{"formula": "AuTiF₆", "sg": "P1̄", "xc": "r2SCAN+U+rVV10", "unit cell volume (8 atoms) [Å³]": 108.6, "volume per atom [Å³]": 13.57}
{"formula": "Pb3HfTi2O9", "sg": "Cmmm", "xc": "PBEsol", "unit cell volume (30 atoms) [Å³]": 381.0}
{"formula": "ScSeS", "sg": "P1̄", "xc": "r2SCAN+rVV10", "unit cell volume [Å³]": 126.5, "number of atoms in the cell": 6}
{"formula": "Sn₃Si₅GeC₃", "sg": "Cm", "xc": "r2SCAN+D3(BJ)-ATM", "unit cell volume (Z = 2) [Å³]": 434.4}
{"formula": "Ti3MoN5", "sg": "Cmcm", "xc": "r²SCAN", "unit cell volume (72 atoms) [Å³]": 738.7, "volume per atom [Å³]": 10.26}
{"formula": "HfTaSiBO8", "sg": "I-4m2", "xc": "r²SCAN", "unit cell volume [Å³]": 235.2, "number of formula units Z": 2}
{"formula": "HfTiC", "sg": "R3m", "xc": "PBE", "unit cell volume (hexagonal axes, 9 atoms) [Å³]": 133.5}
{"formula": "nickel sulphate (NiSO₄)", "sg": "Cmcm", "xc": "r2SCAN+U", "unit cell volume [Å³]": 257.0, "number of formula units Z": 4, "volume per atom [Å³]": 10.71}
{"formula": "vacancy-ordered double perovskite rubidium hexabromostannate(IV)", "xc": "r²SCAN", "unit cell volume (36 atoms) [Å³]": 1249}
{"formula": "C₁₉H₁₆ClRh", "sg": "C2", "xc": "r2SCAN+rVV10", "unit cell volume [Å³]": 1481, "number of atoms in the cell": 148}
{"formula": "B3As2P", "sg": "Cmc21", "xc": "r²SCAN", "unit cell volume (Z = 4) [Å³]": 311.3, "volume per atom [Å³]": 12.97}
{"formula": "SrMnO₄(NO₃)", "sg": "R3m", "xc": "r2SCAN+rVV10", "unit cell volume (hexagonal axes) [Å³]": 495.9, "number of formula units Z": 3}